With r2SCAN, we obtain for Nb4N5 (#87) a plasma energy of 5.0 eV, a root mean square Fermi speed of 0.76 ×10⁶ m/s, a coupling weighted logarithmic mean phonon energy of 6.5 meV, a coupling weighted root mean square phonon energy of 21 meV, a lambda times mean square phonon energy of 990 meV² and a phonon energy below which half of lambda lies of 7.3 meV.

With GFN1-xTB (tight binding), we obtain for ordered Sn0.25Si0.125Ge0.625 (#8) (+2% biaxial strain in the (001) plane) a lowest optical phonon at the zone centre (negative if imaginary) of 38.16 cm⁻¹.

Calculations on Pt4Cu5Al3 (P3m1) with EAM (force field) yield an elastic constant C11 of 194.0 GPa, an elastic constant C12 of 120.5 GPa, an elastic constant C13 of 95.22 GPa, an elastic constant C33 of 221.8 GPa and an elastic constant C44 of 11.51 GPa.

With HSE06, we obtain for ScSbIn2O6 (R3) (2 + 2 superlattice) a formation energy of -1.97 eV per atom.

With r2SCAN+rVV10 with HSE06 band edges, we obtain for the point defect Mg_Ba in BaMg2P2 (#164) (in the growth that favours it most) (remark: further charges may be stable) a formation energy with Fermi level at valence band top (charge 0) of 0.90 eV.

Calculations on Mo2PtNiSi2 (#216) with PBEsol+DMFT yield a largest lasting moment of a d shell in the paramagnet of 0.632 μB, a largest instantaneous moment of a d shell of 1.898 μB and a mass enhancement of the quasiparticles of 1.342.

Calculations on Ba7As3 (#186) with r2SCAN+rVV10 yield a nearest neighbours (Ba–As) of 3.29 Å.

With r2SCAN with HSE06 band edges, we obtain for the point defect Sb_Bi in half-Heusler yttrium palladium bismuthide (in the growth that favours it most) a formation energy with Fermi level in mid gap of -0.05 eV.